DFT (r2SCAN) run on Ga5 Ti5 Zn2 (No. 12) finished: ρ × λ (worst axis) = 41.0 ×10⁻¹⁶ Ω m²
r²SCAN+rVV10 run on amorphous Si (density 2.262 g/cm³) (remark: a learned potential made the glass) finished: constant-volume specific heat (harmonic approximation, 100 K) = 0.295 J/g·K, constant-volume specific heat (harmonic approximation, 150 K) = 0.463 J/g·K, constant-volume specific heat (harmonic approximation, 200 K) = 0.585 J/g·K, constant-volume specific heat (harmonic approximation, 250 K) = 0.668 J/g·K, constant-volume specific heat (harmonic approximation, 300 K) = 0.723 J/g·K, constant-volume specific heat (harmonic approximation, 400 K) = 0.787 J/g·K
r²SCAN+rVV10 shifted to the HSE06 gap run on C₃₆H₁₂F₄N₄ (No. 2) finished: calculated energy difference ΔE (absorption onset minus band gap) = 0.01 eV, direct optical absorption onset E_onset at 10 μm⁻¹ = 0.84 eV, optical absorption coefficient for vertical transitions at a wavelength of 589 nm = 1.6 per μm, ideal PCE at 0.5 μm absorber thickness (direct transitions only) = 18.9 %
DFT (r2SCAN) run on Ruddlesden-Popper Ba2SnO4 (I4/mmm), Ba 3d core level, reference: barium, in space group 229 finished: binding energy relative to the valence band maximum = 777.96 eV, chemical shift of the core level = -2.54 eV, core-level shift in the initial-state approximation = -4.37 eV, core-level shift due to final-state effects = 1.83 eV